First-principles data

CuAgBaBr5 [C2/c, no. 15] was studied in r²SCAN+rVV10, where its magnetic moment equals 0.0 Bohr magnetons per atom. Within r²SCAN+rVV10, kesterite-type ZnCu2GeTe4 is found to have a magnetic moment of 0.0 Bohr magnetons per atom. PtCuLiO4 [Imma, no. 74] was studied in DFT (r2SCAN), where its magnetic moment equals 0.0 Bohr magnetons per atom. inverse Heusler Mn2RuSn [F-43m] (-1.5% biaxial strain in the (111) plane, other dimensions held) was studied in DFT (r2SCAN), where its magnetic moment equals 2.0 Bohr magnetons per atom. NaVSi2O6 [C2/c] was studied in r²SCAN+U, where its magnetic moment equals 0.0 Bohr magnetons per atom. ordered CrSeCl0.5I0.5 [Pmm2, no. 25] ((001) biaxial strain, ε = +2%) was studied in DFT (r2SCAN), where its magnetic moment equals 1.0 Bohr magnetons per atom. Pu3LiNa3S8 [R-3m, no. 166] was studied in DFT (r2SCAN), where its magnetic moment equals 0.0 Bohr magnetons per atom. Within DFT (r2SCAN), Ni5Pt [Cm] is found to have a magnetic moment of 0.7 Bohr magnetons per atom. MnAu2Ag6 [P-1] (-2% uniaxial strain along [100]) was studied in DFT (r2SCAN), where its magnetic moment equals 0.5 Bohr magnetons per atom. CoIr2Fe [P4/mmm, no. 123] was studied in DFT (PBEsol), where its magnetic moment equals 0.7 Bohr magnetons per atom. InFeF3 [I4/mcm, no. 140] was studied in r²SCAN+U, where its magnetic moment equals 0.0 Bohr magnetons per atom. Within r²SCAN+U, CeCs3F6 [Fm-3m, no. 225] is found to have a magnetic moment of 0.1 Bohr magnetons per atom. ZrCe2Tl3Se6 [C2/m, no. 12] was studied in r²SCAN+rVV10, where its magnetic moment equals 0.0 Bohr magnetons per atom. Pt6TiLa [P4/mmm, no. 123] was studied in DFT (r2SCAN), where its magnetic moment equals 0.0 Bohr magnetons per atom. Within SOGGA, Mn3CoSn4 [P4/mmm] is found to have a magnetic moment of 1.2 Bohr magnetons per atom. Within DFT (r2SCAN), CuAg18N6Se5O18 [P3, no. 143] (remark: the magnetic order is undecided) is found to have a magnetic moment of 0.1 Bohr magnetons per atom. Ni12Fe3Ta [P4/mmm, no. 123] was studied in DFT (r2SCAN), where its magnetic moment equals 0.0 Bohr magnetons per atom. Within DFT (r2SCAN), InTiSrSi2 [P-1, no. 2] is found to have a magnetic moment of 0.0 Bohr magnetons per atom. Within HISS, MnFe3B4 [Pmm2] is found to have a magnetic moment of 1.2 Bohr magnetons per atom. Within DFT (r2SCAN), TcCaO4 [I41/a, no. 88] is found to have a magnetic moment of 0.0 Bohr magnetons per atom. MnFe [Pm-3m, no. 221] was studied in DFT (r2SCAN), where its magnetic moment equals 1.5 Bohr magnetons per atom. Within DFT-LDA, Al2Mn [Fddd, no. 70] is found to have a magnetic moment of 0.3 Bohr magnetons per atom. Within DFT (r2SCAN), ZnSrSbF [R-3m, no. 166] is found to have a magnetic moment of 0.0 Bohr magnetons per atom. Experiment gives SnMn2 (P63/mmc) a saturation moment per atom of 0.9 μB. SnMn2 [P-62m, no. 189] (ferromagnetic configuration) was studied in DFT (PBEsol), where its magnetic moment equals 2.1 Bohr magnetons per atom.